DFT results

AuGaAl (space group P42/mmc) | r2SCAN meta-GGA | D(E$_F$): 0.29 per eV per atom
Al$_2$GaRhSc$_3$Si$_2$ (space group Amm2, No. 38) | r2SCAN meta-GGA | per-atom electron population of the occupied Sc(3d) states: 1.9 | centroid of the occupied Sc 3d PDOS (E$_F$ = 0): -2.38 eV | per-atom electron population of the occupied Rh(4d) states: 8.4 | centroid of the occupied Rh 4d PDOS (E$_F$ = 0): -3.18 eV | per-atom electron population of the occupied Ga(4s) states: 1.0 | centroid of the occupied Ga 4s PDOS (E$_F$ = 0): -7.60 eV
Al$_2$O$_8$PbSi$_2$ feldspar | HSE06 hybrid DFT | optical dielectric constant: 2.79 | optical index n: 1.67 | Δn: 0.022 | reflectance R (hν < E$_g$): 0.063 | electronic polarizability α$_e$: 16.0 Å³ per formula unit
CaSn2Bi2 (space group P63/mmc) | MACE-MPA-0 (machine-learned potential) (remark: without LO-TO splitting) | highest phonon wavenumber at q = 0 (without LO–TO splitting): 142 cm^-1
Ba$_7$Na$_3$Pd$_2$ (space group Cmmm, No. 65) | r2SCAN meta-GGA | spectral reflectance R(λ) at 450 nm: 39 % | spectral reflectance R(λ) at 550 nm: 50 % | spectral reflectance R(λ) at 633 nm: 62 % | spectral reflectance R(λ) at 650 nm: 63 %
La2NiPt3Sb4 (space group P-4m2) | r2SCAN meta-GGA | Drude plasma energy ħΩ_p: 3.56 eV | RMS Fermi velocity: 5.74 ×10⁵ m/s | interconnect figure of merit ρλ: 24.0 ×10⁻¹⁶ Ω m² | ħω_p,min: 2.52 eV | highest plasma frequency ω$_p$ in any direction: 3.98 eV | resistivity scaling figure of merit ρλ for the best axis: 19.2 ×10⁻¹⁶ Ω m²
B2 AuCs | HSE06+SOC | undoped Seebeck coefficient at 900 K: -11 μV K⁻¹
MnNi$_4$ (space group I4/m, No. 87) | HSE06 hybrid DFT (remark: doubtful: it relaxed to a cell whose proportions differ from the given one's by over 8%) | magnetization M: 1.42 Bohr magnetons per atom; vs lab value: Ni0.8Mn0.2 (alloy): saturation moment per atom = 0.43 μB (96 K, at elevated temperature, not extrapolated to 0 K, magnetization)
SrRh6Sn3Bi (space group P-6m2) | DFT (PBEsol) | formation energy per atom: -0.40 eV per atom
AgPd(SO4)2 (space group C2/m) | r2SCAN meta-GGA | CBM effective mass: 2.10 m_0
Mg2NbN3 (space group C2/c), (20-1) surface | r2SCAN+rVV10 | surface energy per unit area: 1.17 J/m2
NP$_2$Zr$_6$ (space group C2/m, No. 12) | r2SCAN meta-GGA | computed bandgap: 0.00 eV
SSe$_4$Zn$_5$ (space group R3m, No. 160), electron transport | HSE06+SOC | maximum PF/τ at 300 K: 1.6 ×10¹⁰ W/(m K² s) | maximum PF/τ at 600 K: 4.3 ×10¹⁰ W/(m K² s) | maximum PF/τ at 900 K: 7.5 ×10¹⁰ W/(m K² s)
amorphous SiAlBON (21.5 at.% Si, 8.4 at.% Al, 8.4 at.% B, 48 at.% O and 13.6 at.% N) | r2SCAN+rVV10 (remark: a learned potential made the glass) | vibrational specific heat (harmonic, T = 100 K): 0.249 J/g·K | vibrational specific heat (harmonic, T = 150 K): 0.407 J/g·K | vibrational specific heat (harmonic, T = 200 K): 0.545 J/g·K | vibrational specific heat (harmonic, T = 250 K): 0.663 J/g·K | vibrational specific heat (harmonic, T = 300 K): 0.763 J/g·K | vibrational specific heat (harmonic, T = 400 K): 0.916 J/g·K
RuRhPt2 (space group I-4m2) | r2SCAN meta-GGA | formation energy per atom: -0.01 eV per atom
GdRh$_3$ (space group P6$_3$/mmc, No. 194) | HSE06 hybrid DFT | computed bandgap: 0.00 eV
CrPS$_2$Se$_2$ (space group C2/m, No. 12) | r2SCAN+rVV10 | M$_{tot}$ (monolayer): 3 μB per formula unit | geometric thickness of one layer (without vdW radii): 4.01 Å | center-to-center distance between adjacent layers in the bulk: 6.44 Å | minimum interatomic separation between neighbouring layers: 3.65 Å
BiGe$_2$SbSe$_5$ (space group Cm, No. 8), ε_[100] = +1%, uniaxial | SevenNet-0 (machine-learned potential) | lowest Γ-point phonon frequency excluding acoustic modes (imaginary reported as negative): -82.17 cm^-1
CuNbO3 (space group P21/c) | r2SCAN shifted to the HSE06 gap | refractive index in the long-wavelength limit: 2.71 | optical dielectric constant: 7.36 | refractive index at a wavelength of 589 nm: 3.30 | long-wavelength Δn: 0.157 | birefringence at 589 nm: 0.287 | photon energy hν at the 1 per micron onset of direct absorption: 2.15 eV
BaInLa (space group P4/nmm, No. 129) | r2SCAN meta-GGA | magnetization M: 0.00 Bohr magnetons per atom
SbPoCl (space group P63mc) | HSE06 hybrid DFT | computed bandgap: 0.78 eV
AuLa$_2$Te (space group Cmcm, No. 63) | r2SCAN+rVV10 (remark: metallic, and in good metals electrons carry most of the heat) | bulk-to-shear modulus ratio: 2.84 | longitudinal speed of sound: 3.41 km/s | shear wave velocity: 1.67 km/s | mean sound velocity v$_m$: 1.88 km/s | Debye temperature T$_D$: 178 K | lower limit of lattice thermal conductivity: 0.38 W/(m K)
Al$_2$B$_6$Ga (space group R$\bar{3}$m, No. 166) | DFT-LDA | lowest Γ-point phonon frequency excluding acoustic modes (imaginary reported as negative): 152.7 cm^-1
ErZrCo2 (space group Fm-3m) | DFT (PBEsol) | formation energy per atom: -0.19 eV per atom
Sr$_2$ZnN$_2$(001) deposited on silicon(100) | r2SCAN+rVV10 | closest atomic contact across the interface: 1.73 Å | interface dipole barrier: -3.57 eV
Al$_2$Ga$_2$NP$_3$(11$\bar{2}$0) surface (space group R3m, No. 160), 3.7 Å thick | mBEEF (remark: doubtful: it includes the strain energy of another functional's geometry) | surface energy per unit area: 0.39 J/m2
Ag$_2$AlLa$_8$ (space group C2/m, No. 12) | r2SCAN meta-GGA | shortest La–Ag distance: 2.99 Å | shortest La–Al distance: 3.26 Å
CaIn$_2$La (space group P4/mmm, No. 123) | r2SCAN meta-GGA | average Bader charge of Ca: 1.32 e | average Bader charge of La: 1.22 e | average Bader charge of In: -1.27 e
Ag$_2$MnPbTe$_4$ (space group I$\bar{4}$2m, No. 121) | DFT (PBEsol) | lowest Γ-point phonon frequency excluding acoustic modes (imaginary reported as negative): 29.50 cm^-1
tetragonal AgO$_3$Ta, electron transport | HSE06+SOC | Seebeck coefficient at 300 K and a carrier concentration of 1e+18 cm⁻³: -562 μV K⁻¹ | Seebeck coefficient at 300 K and a carrier concentration of 1e+19 cm⁻³: -366 μV K⁻¹ | Seebeck coefficient at 300 K and a carrier concentration of 1e+20 cm⁻³: -185 μV K⁻¹ | Seebeck coefficient at 300 K and a carrier concentration of 1e+21 cm⁻³: -54 μV K⁻¹
InAsS3 (space group Pnma), S on As's site | HSE06 hybrid DFT (remark: further charges may be stable) | (+/-) CTL above the VBM: 0.78 eV | (+/-) CTL below the CBM: 0.88 eV
CoLi$_2$O$_3$ (space group Fddd, No. 70) | r2SCAN+U | computed smallest direct band-gap energy E$_g$,dir: 1.60 eV